Computed values

| Compound | Symmetry | Functional | Result |
|---|---|---|---|
| 4Hb-TaS2 | P63/mmc | vdW-DF3-opt1 | conventional cell volume (Z = 4) 224.4 Å³ |
| SnHg6K2 | P-3m1 | r²SCAN | conventional cell volume (9 atoms) 261.1 Å³; volume per atom 29.01 Å³ |